{"compound": "VI2·2H2O", "space_group": "No. 2", "method": "r²SCAN+U+rVV10", "total spin moment [μB per formula unit]": 0.00}
{"compound": "NaCu2", "space_group": "Fd-3m", "method": "DFT (r2SCAN)", "total magnetic moment [μB/formula unit]": 0.00}
{"compound": "rubidium silver chromium fluoride (RbAgCrF6)", "space_group": "No. 74", "method": "PBE+U", "remark": "another spin order may be lower", "total magnetic moment [μB per formula unit]": 2.75}
{"compound": "scandium zirconium nitride (ScZr3N4)", "space_group": "No. 221", "method": "DFT (r2SCAN)", "net moment [μB/formula unit]": 0.00}
{"compound": "Ti2Ni8IrPtAl4", "space_group": "No. 123", "method": "DFT-PBEsol", "total spin moment per formula unit [μB]": 0.00}
{"compound": "AuGaSi2Sb4", "space_group": "No. 82", "method": "DFT (r2SCAN)", "magnetic moment [μB per formula unit]": 0.00}
{"compound": "Ba-Lu-Ir compound BaLu3Ir4", "space_group": "No. 123", "method": "DFT (r2SCAN)", "net magnetic moment [μB per formula unit]": 0.00}
{"compound": "MgB4", "space_group": "Pnma", "method": "hybrid DFT (HSE06)", "total spin moment per formula unit [μB]": 0.00}
{"compound": "CoCu3", "space_group": "R-3m", "method": "DFT (LDA)", "remark": "other calculations of this phase find no net moment", "net magnetic moment [μB/formula unit]": 1.36}
{"compound": "potassium pentafluoromanganate(III)", "space_group": "No. 123", "method": "DFT-PBEsol", "remark": "not the ground state", "magnetic moment per formula unit [μB]": 4.0}
{"compound": "potassium lanthanum ruthenium oxide (KLaRu2O6)", "space_group": "No. 123", "method": "WC", "remark": "doubtful", "magnetic moment per formula unit [μB]": 0.00}
{"compound": "sodium tin arsenide (NaSn2As2)", "space_group": "No. 166", "method": "r²SCAN+rVV10", "total spin moment [μB/formula unit]": 0.00}
{"compound": "Na2S", "space_group": "Pnma", "method": "DFT (r2SCAN)", "total spin moment per formula unit [μB]": 0.00}
{"compound": "Heusler Co2HfSn", "space_group": "Fm-3m", "method": "DFT (r2SCAN)", "total magnetic moment [μB/formula unit]": 2.0}
{"compound": "copper aluminum tin selenide (CuAlSnSe4)", "space_group": "No. 82", "method": "r²SCAN+rVV10", "net moment per formula unit [μB]": 0.00}
{"compound": "Lu-Al compound Lu3Al", "space_group": "No. 189", "method": "DFT-PBE", "magnetic moment [μB/formula unit]": 0.00}
{"compound": "sodium lutetium cadmium telluride (NaLuCd2Te4)", "space_group": "No. 164", "method": "DFT (r2SCAN)", "net moment [μB per formula unit]": 0.00}
{"compound": "Tb-Cr-Al compound TbCr4Al8", "space_group": "No. 139", "method": "DFT (r2SCAN)", "remark": "4f moments left out", "net moment [μB per formula unit]": 0.00}
{"compound": "Ge2SeS", "space_group": "No. 186", "method": "r²SCAN+rVV10", "total spin moment per formula unit [μB]": 0.00}
{"compound": "Sc3VO4Cl4", "space_group": "No. 42", "method": "MS1", "remark": "another spin order may be lower", "total magnetic moment [μB/formula unit]": 2.00}
{"compound": "barium osmium fluoride (BaOsF6)", "space_group": "No. 148", "method": "HISS", "magnetic moment [μB per formula unit]": 2.0}
{"compound": "AgCu2PSe4", "space_group": "No. 121", "method": "DFT (r2SCAN)", "total spin moment per formula unit [μB]": 0.00}
{"compound": "barium neptunium molybdenum oxide (Ba2NpMoO6)", "space_group": "No. 87", "method": "r²SCAN+U", "net moment per formula unit [μB]": 0.00}
{"compound": "scandium ruthenium aluminum oxide (Sc2RuAlO6)", "space_group": "No. 87", "method": "DFT-PBE", "remark": "another spin order may be lower", "magnetic moment [μB/formula unit]": 1.0}
{"compound": "KMn4NCl6", "space_group": "P-421m", "method": "r²SCAN+U", "total spin moment [μB/formula unit]": 0.00}
{"compound": "HfO2", "space_group": "P21/m", "method": "DFT (r2SCAN)", "magnetic moment [μB/formula unit]": 0.00}
{"compound": "Ir-In compound IrIn5", "space_group": "No. 140", "method": "DFT-PBEsol", "total magnetic moment per formula unit [μB]": 0.00}
{"compound": "chromium molybdenum telluride (Cr2MoTe6)", "space_group": "No. 12", "method": "hybrid DFT (HSE06)", "remark": "doubtful; another spin order may be lower", "magnetic moment [μB/formula unit]": 3.92}
{"compound": "β-digallium triselenide", "method": "HSEsol", "magnetic moment [μB per formula unit]": 0.00}
{"compound": "zirconium tungsten silicide (ZrWSi)", "space_group": "No. 62", "method": "DFT (r2SCAN)", "magnetic moment per formula unit [μB]": 0.00}
{"compound": "Hf-Mo-Co-Al compound Hf2MoCo6Al3", "space_group": "No. 123", "method": "mBEEF", "remark": "doubtful; another spin order may be lower", "net moment [μB/formula unit]": 5.49}
{"compound": "KCu2S2", "space_group": "I4/mmm", "method": "DFT (r2SCAN)", "net moment [μB/formula unit]": 0.00}